| compound | symmetry | case | method | transverse speed of sound in a polycrystal [km/s] | elastic Debye temperature [K] |
|---|---|---|---|---|---|
| Ca4PdPt3In2 | P1 | - | DFT (r2SCAN) | 1.963 | 231.1 |
| Zn$_3$Mg$_3$S$_2$Se$_2$Te$_2$ | No. 1 | - | MACE-MPA-0 (machine-learned potential) | 2.216 | 249.1 |
| PtMo$_2$Ta | No. 40 | - | PET-MAD-S 1.6 (machine-learned potential) | 2.326 | 308.2 |
| Fe$_5$ZrNb$_4$ | No. 123 | at a pressure of 6 GPa | DFT (r2SCAN) | 2.812 | 386.0 |
| Zn$_2$HgMgTe$_3$Se | No. 8 | - | PET-OMat-S+D3(BJ) (machine-learned potential) | 1.729 | 187.0 |
| AgCdHgGaTe4 | I-4 | - | DFT (LDA) | 1.606 | 170.1 |
| SnCdSTe | No. 1 | - | PET-OMat-S (machine-learned potential) | 1.180 | 129.6 |
| MgCdHgS3 | Cm | - | DFT-PBEsol | 1.849 | 214.7 |
| Zr$_3$HfNa$_2$N$_6$ | No. 8 | - | DFT-PBEsol | 3.721 | 527.1 |
| LaAgSb | P-6m2 | - | DFT-PBEsol | 2.320 | 258.9 |
| In$_3$Al$_3$Co$_8$Mn$_2$ | No. 6 | - | SevenNet-0 (machine-learned potential) | 2.239 | 320.5 |
| Si$_2$SSe$_3$ | No. 5 | - | DFT-PBEsol | 2.101 | 238.1 |